{"compound": "ScCu₄Cd", "space_group": "F4̄3m", "method": "PBEsol", "Hill-averaged Poisson ratio": 0.292, "aggregate compressional wave velocity VP [km s⁻¹]": 5.113, "vt (polycrystal) [km s⁻¹]": 2.772, "ΘD (elastic) [K]": 382.2}
{"compound": "CsKSe", "space_group": "F4̄3m", "method": "PBEsol", "Hill-averaged Poisson ratio": 0.349, "aggregate compressional wave velocity VP [km s⁻¹]": 2.617, "vt (polycrystal) [km s⁻¹]": 1.262, "ΘD (elastic) [K]": 120.8}
{"compound": "TlPN₂", "space_group": "Fd3̄m", "method": "rVV10", "Hill-averaged Poisson ratio": 0.259, "aggregate compressional wave velocity VP [km s⁻¹]": 6.154, "vt (polycrystal) [km s⁻¹]": 3.510, "ΘD (elastic) [K]": 487.6}
{"compound": "TiTaMoCo", "space_group": "Imm2", "method": "PBEsol", "Hill-averaged Poisson ratio": 0.353, "aggregate compressional wave velocity VP [km s⁻¹]": 5.200, "vt (polycrystal) [km s⁻¹]": 2.476, "ΘD (elastic) [K]": 338.5}